First-principles data

HSE12+SOC run on Nb4B2SnS (space group No. 187) finished: volume of the conventional unit cell = 120.2 Å³, number of atoms in the cell = 8, volume per atom = 15.02 Å³
r2SCAN+rVV10 run on SiHTe (space group No. 12) finished: volume of the conventional unit cell = 325.6 Å³, number of formula units Z = 4
BEEF-vdW run on VSn2S5Se (space group P3m1) (remark: doubtful: it relaxed to a cell whose proportions differ from the given one's by over 8%) finished: volume of the conventional unit cell (9 atoms) = 218.0 Å³
SCAN run on AlBN2 (space group No. 156) finished: volume of the conventional unit cell (4 atoms) = 32.72 Å³
r²SCAN run on BiAgCaSr (space group No. 216) finished: volume of the conventional unit cell (Z = 4) = 482.1 Å³
MACE-MPA-0+D3(BJ) (machine-learned potential) run on ordered Hf0.5Ti0.5O2 (space group No. 4) finished: volume of the conventional unit cell (12 atoms) = 126.8 Å³, volume per atom = 10.57 Å³
PBE run on CaY2Se4 (space group No. 227) finished: volume of the conventional unit cell = 1739 Å³, number of formula units Z = 8
r2SCAN+rVV10 run on PaCs2S3 (space group No. 63) finished: volume of the conventional unit cell (24 atoms) = 888.0 Å³